Simulation summary

ZnH2Cl2 in P42/mmc by HSE06 -> computed band gap 6.2 eV
ordered Mg0.2Cd0.8Se in I-4, nitrogen substituting for selenium, 8g site at (0.1, 0.8, 0.76), under growth conditions most favorable to the defect by r2SCAN+rVV10 with HSE06 band edges -> formation energy with Fermi level at valence band top (charge +2) 3.35 eV, formation energy with Fermi level at valence band top (charge +1) 3.35 eV, formation energy with Fermi level at valence band top (charge 0) 3.37 eV, formation energy with Fermi level at valence band top (charge -1) 3.71 eV
BiSbIn2O6 in Pmn21, uniaxially strained by -1% along [001] by PET-OMat-S (machine-learned potential) -> energy relative to the unstrained cell 0.505 meV/atom, uniaxial stress, positive in tension -1.208 GPa
Ca7Ge2NbN9 in P21/m by r2SCAN -> volume 15 Å³/atom